Calculated properties

| crystal | symmetry | experimental value | method | CV at 50 K [J/(mol K)] | CV at 100 K [J/(mol K)] | CV at 200 K [J/(mol K)] | CV at 298 K [J/(mol K)] | CV at 600 K [J/(mol K)] | CV at 1000 K [J/(mol K)] |
|---|---|---|---|---|---|---|---|---|---|
| HgAl2Se4 | Fd-3m | - | DFT (r2SCAN) | 54.6 | 109.2 | 151.2 | 163.1 | 171.5 | 173.6 |
| Co7 Ni1 Si16 | Fm-3m | - | DFT (r2SCAN) | 41 | 182 | 413 | 502 | 571 | 588 |
| perovskite LuCrO₃ | - | - | r2SCAN+U | 13.5 | 35.0 | 73.0 | 94.0 | 115.5 | 121.0 |
| Mn3 Ni2 | P4/mmm | - | DFT (r2SCAN) | 20.5 | 67.5 | 105.0 | 115.0 | 122.5 | 124.0 |
| CrTiMoO6 | P42nm | - | r2SCAN+U | 13.5 | 51.3 | 124.2 | 164.7 | 206.1 | 217.8 |
| Al1 Ca2 F8 | C2/m | - | DFT (r2SCAN) | 35 | 104 | 192 | 229 | 262 | 270 |
| KNO₃ phase IV | Pnma | heat capacity 96.3 J/(mol K) (298 K) | DFT (r2SCAN) | 31.0 | 57.5 | 73.5 | 83.5 | 105.0 | 116.0 |
| Li2Ga2GeS6 | Fdd2 | - | DFT (r2SCAN) | 60 | 135 | 214 | 243 | 266 | 272 |